Task: estimate the r2SCAN with HSE06 band edges result for fluorine on the sulfur site in MgS (magnesium sulfide) (F-43m) (defect formation energy minimized over growth conditions).
Answer: formation energy at the VBM for charge state +1 -1.51 eV, formation energy at the VBM for charge state 0 2.08 eV, formation energy at the VBM for charge state -1 5.86 eV and formation energy at the VBM for charge state -2 11.08 eV

Task: estimate the r2SCAN with HSE06 band edges result for Sb on Si's site in SiB3 (Imma) (site 8i at 0.23 0.25 0.56, in the growth that favours it most) (remark: further charges may be stable).
Answer: formation energy at the VBM for charge state +1 -0.68 eV and formation energy at the VBM for charge state 0 1.45 eV

Q: What does r2SCAN+rVV10 with HSE06 band edges give for nitrogen on the selenium site in Hg1 Mg1 Se2 (P3m1) (1b site (1/3, 2/3, 0.11), under the growth conditions most favorable for the defect)?
A: The formation energy at the VBM for charge state +3 is 3.05 eV, the formation energy at the VBM for charge state +2 is 3.45 eV, the formation energy at the VBM for charge state +1 is 3.80 eV and the formation energy at the VBM for charge state -1 is 3.83 eV.

Q: What does r2SCAN with HSE06 band edges give for Cu on Be's site in wurtzite BeO (P63mc) (in the growth that favours it most)?
A: The formation energy at the VBM for charge state +2 is -0.03 eV, the formation energy at the VBM for charge state +1 is 0.27 eV, the formation energy at the VBM for charge state 0 is 1.99 eV, the formation energy at the VBM for charge state -1 is 6.14 eV and the formation energy at the VBM for charge state -3 is 24.82 eV.